Calculated properties

Q: What does r2SCAN+rVV10 give for NH4NaPO3F·H2O (space group Pc)?
A: The mean on-site force constant Φ_ii of Na is 63 N/m, the mean on-site force constant Φ_ii of P is 1058 N/m, the mean on-site force constant Φ_ii of O is 399 N/m, the mean on-site force constant Φ_ii of N is 999 N/m, the mean on-site force constant Φ_ii of H is 258 N/m and the mean on-site force constant Φ_ii of F is 190 N/m.

Q: What does HSE give for the (100) Sr3AlHO4 surface (space group I4/mcm, No. 140) (outermost layer Sr, subsurface 2 O, from the bulk band edges) (remark: The ionisation energy lies outside the usual range, so it may be wrong; The electron affinity lies outside the usual range, so it may be wrong)?
A: The surface ionization energy is 2.0 eV.

Task: estimate the r²SCAN result for CaPt2Zn (space group R-3m, No. 166) (remark: metallic, and in good metals electrons carry most of the heat).
Answer: ratio of bulk to shear moduli (K/G) 2.29, speed of longitudinal sound waves 4.28 km s⁻¹, v_t 2.25 km s⁻¹, average elastic wave velocity v_m 2.51 km s⁻¹, T_Debye 286 K and glass limit of κ_lat 0.71 W/mK

Task: estimate the GGA-PBEsol result for YLu2Sc3Pd6 (space group Immm, No. 71) (-0.5% axial strain in the [001] direction).
Answer: calculated energy band gap 0.0 eV

Q: What does rVV10 give for Sn2SSe (space group R3m, No. 160)?
A: The stiffness matrix element C33 is 34.88 GPa, the stiffness matrix element C44 is 9.73 GPa and the polycrystalline Poisson's ratio ν (Hill average) is 0.344.

Task: estimate the HSE06 + spin-orbit coupling result for TlBSe3 (space group Cc, No. 9).
Answer: undoped electrical conductivity over relaxation time at 900 K 0.00041 ×10¹⁸ per Ω m s

Q: What does r²SCAN give for the (110) surface of GdB6 (space group Pm-3m) (ending in half a plane of GdB2 over 2 B)?
A: The surface energy γ is 1.8 J m⁻².

Q: What does GGA-PBEsol give for Mg2SeTe (space group P3m1, No. 156) (under biaxial strain of -1.5% in the (0001) plane, other dimensions fixed)?
A: The calculated energy band gap is 1.7 eV.

Task: estimate the r2SCAN+U result for the (013) Lu3BiMo2O12 surface (space group P2/c, No. 13).
Answer: surface energy γ 0.7 J m⁻²

Task: estimate the r²SCAN result for Sr2Ge3O8 (space group C2/m, No. 12).
Answer: high-frequency dielectric constant ε_∞ 3.41, ionic contribution to the dielectric constant 8.01, refr. index 1.85, birefringence Δn 0.078, below-bandgap Fresnel reflectance 0.088 and high-frequency polarizability α_∞ 17.5 Å³ per formula unit

Task: estimate the HSE06+BSE result for CsI (caesium iodide) (space group P63/mmc, No. 194).
Answer: binding energy of the lowest Q = 0 exciton 1.064 eV, lowest bright exciton energy 3.527 eV and 589 nm refractive index with excitonic contributions included 1.791
Experiment gives CsI (Pm-3m) a refractive index of 1.75 (at 2000 nm).

Task: estimate the r²SCAN result for Sc3Ti4Ge2N10 (space group R-3m, No. 166).
Answer: mass per unit volume 4.98 g/cm³, ΔE vs. competing phases 33 meV atom⁻¹, cohesive energy 6.08 eV per atom and DOS at E_F 0.24 per eV per atom